Computed values

DFT-r2SCAN run on SiGe [Pmma] finished: volume of the unit cell = 85.33 Å³, number of formula units Z = 2, volume per atom = 21.33 Å³
DFT-r2SCAN run on CuAgZnGeS4 [I-4] finished: cell volume V (Z = 2) = 319.2 Å³
r2SCAN+U run on Pb8Cu2O9 [P1] finished: cell volume = 396.3 Å³, number of atoms in the cell = 19, volume per atom = 20.86 Å³
Stillinger-Weber (force field) run on Hg7S4Se3 [R3m] finished: conventional cell volume (hexagonal axes) = 1107 Å³, number of formula units Z = 3
MACE-MPA-0 (machine-learned potential) run on Cd2Zn5Te7 [R3m] finished: volume of the conventional unit cell (hexagonal axes, 42 atoms) = 1334 Å³
r2SCAN+SOC run on TaSi3CGe3 [R3m] finished: cell volume (hexagonal axes) = 452.4 Å³, number of formula units Z = 3
r2SCAN-L run on Cu3BiSe4 [P-43m] finished: volume of the unit cell = 190.7 Å³, number of formula units Z = 1
SevenNet-0 (machine-learned potential) run on CaLaAl2Si2 [C2/m] finished: volume of the unit cell (Z = 2) = 274.4 Å³, volume per atom = 22.87 Å³